Simulation summary

Bi1 La1 O6 Zr1 (space group P312, trigonal) / HSE06 / lowest zone-center optical phonon frequency (negative if imaginary) 85.62 cm-1